Formula & Symmetry & Case & Method & Remark & Result \\
\hline
chromium ruthenium silicide CrRuSi$_{2}$ & P2$_{1}$, No. 4 & - & r2SCAN & - & shear modulus 127 GPa; Young modulus 316 GPa \\
LiLuPtPb intermetallic & F$\bar{4}$3m, No. 216 & - & r2SCAN & - & imaginary part of the interband dielectric function at 3 eV 15; imaginary part of the interband dielectric function at 5 eV 14 \\
PaI5Br & Imm2 & - & r²SCAN+rVV10 & - & E$_{form}$ -0.87 eV atom⁻¹ \\
AuTa2Se6 & C2/m & - & r²SCAN+rVV10 & - & avg. Im ε$_{inter}$ for λ from 800 to 2500 nm 10 \\
Y$_{2}$FeIr$_{3}$ intermetallic & R$\bar{3}$m, No. 166 & - & r2SCAN & - & abs(m$_{spin}$) on Fe (SOC) 2.93 μ_B \\
zinc manganese tin oxide ZnMnSnO$_{4}$ & P4$_{1}$22, No. 91 & - & r²SCAN, quasi-harmonic to first order & - & α$_{V}$/3 at 300 K (r2SCAN) 7.0 ppm/°C; average linear thermal expansion coefficient from 300 to 1000 K calculated with r2SCAN 8.4 ppm/°C; average Grüneisen parameter at 300 K (r2SCAN) 1.18; r2SCAN thermal pressure coefficient at 300 K 3.21 MPa/K \\
La$_{2}$LiHO$_{3}$ & Immm, No. 71 & - & r2SCAN & - & electric field gradient V$_{zz}$ at Li -0.29 ×10²¹ V/m²; asymmetry parameter of the electric field gradient at Li 0.41; magnitude of the Li quadrupole coupling constant 0.283 MHz; highest Li NQR frequency 0.145 MHz; electric field gradient V$_{zz}$ at La -10.6 ×10²¹ V/m²; asymmetry parameter of the electric field gradient at La 0.90 \\
hexagonal Hf$_{5}$Si$_{3}$ (0001) on a cubic AgBr (111) substrate & - & - & r²SCAN+rVV10 with HSE06 band edges & this method failed a lab check: a barrier's change between two metals on one substrate & φ$_{Bn}$ 0.37 eV; φ$_{Bp}$ 1.57 eV \\
Tl₂TbYS₄ & No. 10 & - & r²SCAN+rVV10 & 4f levels left out & distance to the convex hull 0.0 meV per atom; ρ$_{calc}$ 6.31 g/cc; SOC-corrected formation energy -1.702 eV atom⁻¹ \\
Ag2HgSiO4 & Fmm2 & - & r²SCAN + spin-orbit coupling & The undoped crystal's own electrons and holes change the coefficient by 10 μV/K or more up to 10²⁰ per cm³ at 300 K, up to 10²¹ at 600 K and up to 10²¹ at 900 K, and the second set's often at heavier doping and lower temperature too. Those values, of which some even have their sign reversed, hang on the gap, and on giving electrons and holes the same relaxation time. r2SCAN usually makes a gap too narrow. HSE06 gives these bands a gap of 1.09 eV & undoped thermopower at 300 K with ∇T along a -64 μV/K; undoped thermopower at 600 K with ∇T along a -64 μV/K; undoped thermopower at 900 K with ∇T along a -74 μV/K; Seebeck coefficient S$_{b}$ of the undoped material at 300 K -96 μV/K; Seebeck coefficient S$_{b}$ of the undoped material at 600 K -85 μV/K; Seebeck coefficient S$_{b}$ of the undoped material at 900 K -87 μV/K \\
YbCo2Al8 & Pbam & - & r2SCAN & - & position of the reflectivity dip 500 nm; reflectance at the local minimum of the reflection spectrum 51 % \\
CaPd2P2 & I4/mmm & P 2p3/2 core level & HSE06 & - & binding energy with respect to E$_{F}$ 129.32 eV \\
I4/mmm Ba4As2O(101) on Fm-3m MgO(100) & - & - & r²SCAN+rVV10 & - & ideal work of separation (W$_{sep}$) 0.471 J/m^2; shortest interatomic distance across the interface 2.08 Å; interfacial dipole -0.817 eV \\
Ni$_{7}$Co intermetallic & R$\bar{3}$m, No. 166 & - & BEEF-vdW & - & E$_{form}$ 0.09 eV atom⁻¹ \\
magnesium scandium niobium oxide Mg$_{2}$ScNbO$_{6}$ & R3, No. 146 & - & r2SCAN & - & powder SHG coefficient 4.66 pm/V; largest nonlinear optical coefficient d with fundamental and second harmonic polarised in the same direction 9.92 pm/V; Miller's delta 0.143 pm/V \\
HgAg$_{2}$GeSe$_{2}$Te$_{2}$ & Fmm2, No. 42 & fixed Ag$_{2}$HgSnSe$_{2}$Te$_{2}$ cell & r2SCAN & - & mean nearest-neighbor separation 2.596 Å; avg. NN distance at the Ge site (4 neighbors) 2.533 Å \\
palladium titanium sulfide PdTi$_{5}$S$_{10}$ & P$\bar{1}$, No. 2 & - & r2SCAN & - & DOS(E$_{F}$) 0.18 per eV per atom \\
α-Bi$_{2}$Mg$_{3}$ & P$\bar{3}$m1, No. 164 & n-type carriers & r²SCAN + spin-orbit coupling & The undoped crystal's own electrons and holes change the coefficient by 10 μV/K or more up to 10²⁰ per cm³ at 300 K, up to 10²⁰ at 600 K and up to 10²⁰ at 900 K, and the second set's often at heavier doping and lower temperature too. Those values hang on the overlap, and on giving electrons and holes the same relaxation time. r2SCAN can close a real gap. HSE06 gives these bands no gap & (S²σ/τ)_max at T = 300 K 10 ×10¹⁰ W/(m K² s); (S²σ/τ)_max at T = 600 K 37 ×10¹⁰ W/(m K² s); (S²σ/τ)_max at T = 900 K 68 ×10¹⁰ W/(m K² s) \\
ZrTeO$_{5}$ & C2/c, No. 15 & absolute temperature 300 K & r2SCAN & - & a-axis lattice thermal conductivity of a single 100 nm grain 13 W/(m·K); intragranular κ$_{lat}$ along the b axis (grain size 100 nm) 6.7 W/(m·K); c-axis lattice thermal conductivity of a single 100 nm grain 7.1 W/(m·K) \\
SrPt$_{2}$ZnCd intermetallic & I$\bar{4}$m2, No. 119 & fixed SrPt$_{2}$ZnIn cell & LDA & - & electronic density of states near the Fermi level (within about 0.2 eV) 0.379 states/eV per atom \\
cubic PbS (110) deposited on orthorhombic Sr$_{2}$SnS$_{4}$ (100) & - & - & r²SCAN+rVV10 & - & ideal work of separation (W$_{sep}$) 0.632 J/m^2; shortest interatomic distance across the interface 2.86 Å; interfacial dipole 0.964 eV \\
LaPdGeO & P4/nmm & - & PBEsol & - & softest optical mode frequency at q = 0 (negative if unstable) -103.2 cm^-1 \\
ordered Hg$_{0.5}$Cd$_{0.5}$S & P3m1, No. 156 & - & r²SCAN+rVV10 & - & percent change in lattice parameter a per 1% change in volume 0.34; percentage change in lattice constant c for a volume change of 1% 0.32 \\
AmKGeS$_{4}$ & P2$_{1}$, No. 4 & - & r²SCAN+rVV10 & - & abs(m$_{spin}$) on Am (SOC) 5.68 μ_B; net spin moment with SOC 5.85 μB per formula unit \\
sodium indium aluminum sulfide Na$_{2}$InAlS$_{4}$ & I$\bar{4}$, No. 82 & - & r²SCAN+rVV10 & - & electron effective mass 0.35 m_0 \\
CdAlBiTe & R3m & neutral Cd vacancy, Cd-rich & r²SCAN+rVV10 & - & formation energy E$_{f}$ 1.67 eV \\
magnesium phosphide MgP$_{4}$ & P2$_{1}$/c, No. 14 & absolute temperature 600 K & r2SCAN & - & 50% thermal conductivity accumulation frequency 72 cm^-1; 90% thermal conductivity accumulation frequency 216 cm^-1 \\
Cd7ZnTe8 & F-43m & (110) surface, ending in Cd3ZnTe4 over Te, from the bulk band edges & HSE06 & - & valence band maximum below the vacuum level 5.75 eV \\
Rh$_{3}$Sc$_{3}$Ge$_{2}$Si & P$\bar{6}$2m, No. 189 & - & r2SCAN & - & mean Bader charge on scandium atoms 1.60 e; mean Bader charge on rhodium atoms -0.97 e; mean Bader charge on germanium atoms -1.09 e; mean Bader charge on silicon atoms 0.28 e \\
amorphous Ge$_{34}$Sb$_{30}$Te$_{36}$ & - & - & r²SCAN+rVV10 & a learned potential made the glass & volumetric mass density 5.694 g/cc; Young modulus 30.944 GPa; ⟨CN⟩ 3.090; mean bond distance 2.734 Å; formation energy E$_{f}$ 0.089 eV atom⁻¹ \\
magnesium molybdenum sulfide MgMo$_{3}$S$_{4}$ & P$\bar{1}$, No. 2 & (010) face, top layer S, then S and Mg & r2SCAN & - & out-of-plane displacement of outer sulfur atoms (positive away from the slab centre) 0.10 Å \\
Ta$_{2}$FePtSn$_{2}$ intermetallic & I$\bar{4}$2d, No. 122 & absolute temperature 600 K & r2SCAN & - & cubic anharmonic force as a percentage of the harmonic force at classical thermal displacements 17; Γ$_{4ph}$ as a percentage of Γ$_{total}$ for heat-carrying phonons 5; coherences' conductivity κ$_{C}$ as a percentage of total lattice thermal conductivity 4 \\